First-principles data

orthorhombic Zr₂HfGeS₈ (Pmm2) by MACE-MPA-0 (machine-learned potential) (remark: doubtful: it relaxed to a cell whose proportions differ from the given one's by over 8%) -> unit cell volume 291.1 Å³, number of atoms in the cell 12
tetragonal silver copper titanium sulfide Ag₂Cu₂TiS₄ (I4̄2m) by r2SCAN+SOC -> unit cell volume (Z = 2) 357.0 Å³, volume per atom 19.83 Å³
Dy2(CN2)3 (C2/m) by r2SCAN+rVV10 -> unit cell volume 275.4 Å³, number of atoms in the cell 22, volume per atom 12.52 Å³
HfTaRh2 (I4/mmm) by PBE -> volume of the unit cell (Z = 2) 133.4 Å³
TaPd3 (Fmmm) by HSE06 -> cell volume 241.6 Å³, number of atoms in the cell 16
fcc Pd by PBEsol -> unit-cell volume (4 atoms) 58.30 Å³
trigonal GeGa₄Te₇ (P3̄m1) by rev-vdW-DF2 -> volume of the conventional unit cell (12 atoms) 323.2 Å³
Ruddlesden–Popper Sn₂Ba₃O₇ by SevenNet-0 (machine-learned potential) -> unit cell volume 386.4 Å³, number of atoms in the cell 24
monoclinic HfTi₃Al₈ intermetallic (Cm) by r2SCAN -> unit-cell volume 387.8 Å³, number of formula units Z 2
monoclinic ordered Ga₀.₇₅Al₀.₂₅N (Pm) by MACE-MPA-0 (machine-learned potential) -> conventional cell volume (8 atoms) 91.53 Å³
Fe2O3 (Imma) by r2SCAN+U -> cell volume (Z = 16) 889.6 Å³, volume per atom 11.12 Å³
Sr2RhC2 (P-3m1) by r2SCAN -> unit cell volume 104.7 Å³, number of formula units Z 1
triclinic YbNaP₂S₆ (P1̄) by SCAN -> unit cell volume (20 atoms) 445.2 Å³
monoclinic TiW₂S₅Te (Cm) by vdW-DF2 -> unit cell volume (18 atoms) 406.6 Å³, volume per atom 22.59 Å³
monoclinic ZrSSe (P2₁/m) by LDA -> conventional cell volume 133.8 Å³, number of atoms in the cell 6
cubic Cs₂TeI₆ (Fm3̄m) by PBEsol -> unit cell volume 1564 Å³, number of formula units Z 4
monoclinic AlAsO₄ (C2) by HSE06 -> unit-cell volume (Z = 8) 758.8 Å³, volume per atom 15.81 Å³
monoclinic RbN₂H₆S (C2/c) by r2SCAN+rVV10 -> volume of the conventional unit cell 484.0 Å³, number of atoms in the cell 40
cubic potassium barium bismuth oxide KBaBi₂O₆ (Fm3̄m) by PBE -> cell volume V (40 atoms) 646.4 Å³, volume per atom 16.16 Å³
LiF2 (P-1) by r2SCAN -> cell volume V (6 atoms) 66.95 Å³
orthorhombic calcium copper oxide Ca₂CuO₃ (Immm) by PBEsol -> unit cell volume (Z = 2) 146.5 Å³
orthorhombic Ga₃TlO₄Cl₄ (Fmm2) by r2SCAN+D4 -> unit-cell volume (Z = 4) 828.8 Å³
cubic TiV₂Mo intermetallic (F4̄3m) by rSCAN -> unit-cell volume (Z = 4) 232.5 Å³, volume per atom 14.53 Å³
rhombohedral Cu₅Sn intermetallic (R32) by MACE-MPA-0 (machine-learned potential) -> volume of the unit cell (hexagonal axes, Z = 3) 244.9 Å³, volume per atom 13.60 Å³
Ta2C (Pbcn) by PBEsol -> unit-cell volume 163.3 Å³, number of formula units Z 4, volume per atom 13.61 Å³
Sr2BiGaO6 (R-3) by r2SCAN -> cell volume (hexagonal axes, 30 atoms) 390.9 Å³, volume per atom 13.03 Å³
GeNb2Mo4S12 (Pnnm) by r2SCAN -> volume of the conventional unit cell 744.4 Å³, number of formula units Z 2
rhombohedral GeVTe₃ (R3̄) by rVV10 -> volume of the conventional unit cell (hexagonal axes, 30 atoms) 869.9 Å³
monoclinic Ag₂CO₃ (P2₁/m) by r2SCAN+rVV10+SOC -> unit cell volume 144.9 Å³, number of atoms in the cell 12, volume per atom 12.07 Å³
BaCdPF (P4/nmm) by CHGNet 0.3.0 (machine-learned potential) -> unit-cell volume 187.8 Å³, number of formula units Z 2
rhombohedral Al₂In₃P₄N (R3m) by r2SCAN+rVV10 -> volume of the conventional unit cell (hexagonal axes, 30 atoms) 637.5 Å³
orthorhombic sodium uranium oxide NaUO₃ (Pnma) by r2SCAN+U -> cell volume (20 atoms) 282.4 Å³